DFT results

- Hf6Ga2N (Fm-3m): PET-OMat-S (machine-learned potential) unit cell volume (Z = 4) 666.0 Å³, volume per atom 18.50 Å³